Calculated properties

We ran r²SCAN on Na3OsO5 (space group P3_121, #152) and found that its total magnetic moment per formula unit is 0.00 μB.
We ran r²SCAN on BeBCN3 (space group P2_1, #4) and found that its total magnetic moment is 0.00 μB/formula unit.
We ran HSE06 on Ti3N2S3 (space group Cmcm, #63) and found that its total spin moment per formula unit is 0.00 μB.
We ran r²SCAN on UWB4 (space group Cmmm) (remark: doubtful; other calculations of this phase find no net moment) and found that its total spin moment is 1.86 μB per formula unit.
We ran PBE on antimony trioxide (space group P4_2/m, #84) and found that its net magnetic moment is 0.00 μB per formula unit.
We ran r²SCAN on CrMn2Al (space group P4/mmm, #123) (remark: doubtful) and found that its net moment per formula unit is 2.78 μB.
We ran PBE on Sr2NbRuO6 (space group C2/m, #12) (remark: another spin order may be lower) and found that its magnetic moment per formula unit is 1.02 μB.
We ran r²SCAN on half-Heusler NbRuSb and found that its net moment is 0.00 μB per formula unit.